First-principles data

Calculations on LiCu2Sn (P63/mmc) with r2SCAN yield a volume of 15.0 Å3/atom.
With r2SCAN+rVV10, we obtain for BaAg2GeSe2S2 (C2) a splitting of the top two valence bands of 1.51 eV.
Calculations on In2SbP (I-42d) with HSE06 yield a volume of 30.0 Å3/atom.
Calculations on Ti10Sb6P (P-31m) with r2SCAN yield a ρ × λ (worst axis) of 31.9 ×10⁻¹⁶ Ω m².
Calculations on a (110)-oriented surface of ZnGa2GeN4 (Pmn21) (against: GaN) with band alignment in DD-RSH-CAM (as a correction to r2SCAN+rVV10) yield a CBO with respect to GaN (DD-RSH-CAM) of -0.01 eV, a hole injection barrier from GaN (DD-RSH-CAM) of 0.07 eV and a min(Φe, Φh) for injection from GaN (DD-RSH-CAM) of -0.01 eV.
With r2SCAN+rVV10, we obtain for Ba2Cu (I4/mmm) an average Bader volume per Ba atom of 40.4 Å^3 and an average Bader volume per Cu atom of 36.2 Å^3.
Calculations on Sr5Si2Bi (I4/mcm) with r2SCAN yield a distance to the convex hull of 0.0 meV per atom, an energy of cohesion of 3.29 eV atom⁻¹, a mass density of 4.29 g/cm^3 and a formation energy E_f calculated with spin–orbit coupling (SOC) of -0.706 eV atom⁻¹.
Calculations on CsCd2VCl8 (P-1) with HSE06 yield a calculated minimum direct band gap of 2.96 eV.